DFT results

Crystal & Theory & Remark & Normal stiffness per unit area [GPa/nm] \\
\hline
Bi bilayer & r²SCAN+rVV10 & this method failed a lab check: normal stiffness & 59.6 \\